Simulation summary

| crystal | space group | case | theory | remark | result | experimental value |
|---|---|---|---|---|---|---|
| NiGa2S4 | No. 12 | - | optB88-vdW+U | - | net magnetic moment 0.00 μB per atom | - |
| AgInTeS | No. 9 | at 300 K | r2SCAN+rVV10 | - | lattice thermal conductivity within one 100 nm grain (a) 0.59 W/(m K); lattice thermal conductivity within one 100 nm grain (b) 0.56 W/(m K); lattice thermal conductivity within one 100 nm grain (c) 0.74 W/(m K) | - |
| Cu2MgSiTeSe3 | Cm | - | the study of doping limits (r2SCAN, against HSE06's band edges) | - | n-type doping limit below the conduction-band bottom 1.212 eV; p-type doping limit above the valence-band top -0.15 eV | - |
| MoSi | P4/nmm | - | DFT (r2SCAN) | - | net magnetic moment 0.00 μB per atom | - |
| Tm2NiSn6 | No. 65 | - | DFT (r2SCAN) | - | electrons per atom (filled shells, Sn 5p) 2.7; band centre from the Fermi level (filled shells, Sn 5p) -3.16 eV | - |
| Pt4Au3 | No. 146 | - | DFT (PBEsol) | - | volume 15.8 Å³ per atom | - |
| K2UI8 | No. 12 | - | r2SCAN+rVV10 | - | field gradient Vzz (K) 0.99 ×10²¹ V/m²; field gradient's asymmetry (K) 0.18; quadrupole coupling size (K) 1.45 MHz; highest NQR line (K) 0.728 MHz | - |
| AgIr2O6 | P-31m | - | DFT (r2SCAN) | metallic, and in good metals electrons carry most of the heat | bulk over shear modulus 2.66; longitudinal sound speed 4.03 km/s; transverse sound speed 2.02 km/s; mean sound speed 2.26 km/s; Debye temperature 293 K; minimum lattice thermal conductivity 0.85 W/(m K) | - |
| Ag2ZnSiO4 | No. 82 | - | DFT (r2SCAN) | - | bulk modulus 118 GPa | - |
| Ba2ZrIrO6 | No. 225 | - | DFT (r2SCAN) | - | log moment slope with log volume 0.14; hydrostatic bulk modulus 179 GPa | - |
| CoRuSe4 | No. 14 | - | DFT (r2SCAN) | - | net magnetic moment 0.17 μB per atom | - |
| CaMg2N2 | No. 164 | Al_Mg | hybrid DFT (HSE06) | - | transition level above valence band (+1/0) 3.24 eV; transition level below conduction band (+1/0) 0.01 eV | - |
| cubic NiP2 | No. 205 | (100) surface, terminated by P over Ni | DFT (r2SCAN) | - | surface energy 1.14 J/m² | - |
| Hf2CoCu3Al2 | No. 156 | - | DFT (r2SCAN) | - | net magnetic moment 0.00 μB per atom | - |
| zinc-blende AlAs | F-43m | on the r2SCAN structure | RPA | - | bulk modulus 76 GPa | bulk modulus 77 GPa (zincblende) |
| BaIrF6 | No. 148 | - | DFT (r2SCAN) | - | field gradient Vzz (Ba) 4.82 ×10²¹ V/m²; field gradient's asymmetry (Ba) 0.00; quadrupole coupling size (Ba) 27.5 MHz; highest NQR line (Ba) 13.8 MHz; field gradient Vzz (F) 16.1 ×10²¹ V/m²; field gradient's asymmetry (F) 0.17 | - |